With DFT (LDA), we obtain for the Y-Zr-Rh compound YZr2Rh3 [P4/mmm] a unit-cell volume (6 atoms) of 105.7 Å³. With N12, we obtain for Li3Ag [Cmmm] a unit cell volume (Z = 2) of 135.1 Å³. Calculations on the V-Mo-Fe compound V6MoFe [P4/mmm] with DFT (r2SCAN) yield a volume of the unit cell (8 atoms) of 104.3 Å³. Calculations on K3Mn5Al2Ge2O18 [P1] with r2SCAN+rVV10 yield a cell volume (30 atoms) of 402.3 Å³ and a volume per atom of 13.41 Å³.